DFT results

Crystal & Space group & System & Theory & Remark & Result \\
\hline
cubic scandium dodecaboride & - & - & DFT (r2SCAN) & - & absorption cross section per unit volume of a small sphere in water from 400 to 700 nm 10 μm²/μm³; absorption cross section per unit volume of a small sphere in water from 700 to 1350 nm 16 μm²/μm³ \\
Ba$_4$In$_6$O$_{13}$ & No. 45 & - & hybrid DFT (HSE06) & - & elastic modulus E at the HSE06 level 128 GPa; G$_{HSE06}$ 49 GPa; volumetric elastic modulus 111.7 GPa \\
BaZn(TeO$_3$)Cl$_2$ & No. 62 & - & DFT (r2SCAN) & - & electron DOS effective mass 5.9 m0; effective density of states in the conduction band at 300 K 3.6e+20 per cm³; energy separation to the next conduction band 0.00 eV; m$_h$ 9.5 m0; m$_{dh}$* 5.5 m0; VB effective density of states at 300 K 3.2e+20 per cm³ \\
Ag$_2$HgP$_8$ & No. 14 & temperature: 300, bands: hse06, carriers: holes, doping: 19 & phonons at Γ and the response to a field (r2SCAN) & - & static relative permittivity supplied to AMSET 18.9; ħω_po 6 meV \\
L12 Zr$_3$Al & - & - & DFT (PBEsol) & - & K$_0$ 107 GPa \\
Ba$_2$ScZrS$_6$ & No. 14 & - & r2SCAN+rVV10 & - & maximum ρλ over the transport axes 33.5 ×10⁻¹⁶ Ω m² \\
TlSnS$_3$ & No. 2 & - & r2SCAN+rVV10 & - & energy above the convex hull 30 meV atom⁻¹; cohesive energy per atom 3.45 eV atom⁻¹; density 5.36 g cm⁻³; ΔH$_f$ (incl. SOC) -0.402 eV atom⁻¹ \\
body-centered tetragonal In (110)/cubic LiBr (100) & - & - & r2SCAN+rVV10 & - & minimum interfacial distance 3.50 Å; interface dipole Δ 0.183 eV \\
Li$_2$TlAsS$_4$ & No. 121 & - & LC-ωPBE & - & calculated min. direct gap 7.109 eV \\
Ba3Sr3Bi2N2 & P63/mmc & - & r2SCAN+rVV10 and r2SCAN & - & conduction-band Fröhlich electron–phonon coupling constant 1.12; electron-polaron binding energy E$_b$ 30 meV; polaron effective mass m*$_p$ (electron) 0.53 m0; dimensionless Fröhlich hole–phonon coupling constant 0.905; binding energy E$_{pol}$ of a hole polaron 24 meV; polaron-renormalized hole effective mass 0.30 m0 \\
WTi$_3$O$_8$ & No. 25 & - & DFT (r2SCAN) & - & a-axis length 3.886 Å; b-axis lattice constant 6.128 Å; cell length c 8.721 Å \\
Fm-3m CaO(100) on Fm-3m BaSe(100), fit 2 & - & - & r2SCAN+rVV10 & - & work of interfacial separation 0.415 J/m^2; minimum interfacial distance 3.06 Å; interface dipole Δ -0.509 eV \\
CaB2SiS6 & P1 & - & hybrid DFT (HSE06) & doubtful: it includes the strain energy of another functional's geometry & formation enthalpy -0.9 eV atom⁻¹ \\
Ta4CdC2As & P-6m2 & - & SevenNet-0 (machine-learned potential) & - & K$_0$ 176 GPa \\
PoHgSe2 & C2/m & sheet, 3 layers & rVV10 & - & cleavage energy E$_{cl}$ 0.6 J/m^2 \\
BiMn3O8 & P4332 & - & r2SCAN+U & - & K/μ 1.63; longitudinal speed of sound 5.68 km/s; transverse acoustic velocity 3.30 km/s; v$_m$ 3.66 km/s; T$_{Debye}$ 468 K; minimum phonon thermal conductivity 1.3 W/(m K) \\